DFT results

When S at the O position in amorphous Sr0.2Ti0.2O0.6 (mean of the individual site values) is calculated with HSE06 (remark: this method missed its lab check; a learned potential made the glass; only 2 of 6 sites gave a value), the vertical (Franck–Condon) +2 → +1 transition level above the VBM is 4.65 eV and the unrelaxed charge transition level, energy below E_CBM, +2 → +1 in the +2 geometry is 0.34 eV.
We ran HSE06 on Ta at the Al position in amorphous Al0.5N0.5 (mean of the individual site values) (remark: this method missed its lab check in oxides; a learned potential made the glass) and found that its vertical (Franck–Condon) 0 → +1 transition level above the VBM is 1.40 eV and its unrelaxed charge transition level, energy below E_CBM, 0 → +1 in the 0 geometry is 2.16 eV.
We ran HSE06 on interstitial Fe in amorphous Ta2O5 (mean over sites) (remark: this method missed its lab check; a learned potential made the glass; only 3 of 6 sites gave a value) and found that its vertical (Franck–Condon) +4 → +3 transition level above the VBM is 2.27 eV, its unrelaxed charge transition level, energy below E_CBM, +4 → +3 in the +4 geometry is 2.64 eV, its vertical (Franck–Condon) 0 → +1 transition level above the VBM is 3.62 eV and its unrelaxed charge transition level, energy below E_CBM, 0 → +1 in the 0 geometry is 1.30 eV.
When a native O interstitial in amorphous Y0.4O0.6 (mean of the individual site values) is calculated with HSE06 (remark: this method missed its lab check; a learned potential made the glass), the vertical (Franck–Condon) -1 → -2 transition level above the VBM is 3.28 eV and the unrelaxed charge transition level, energy below E_CBM, -1 → -2 in the -1 geometry is 1.92 eV.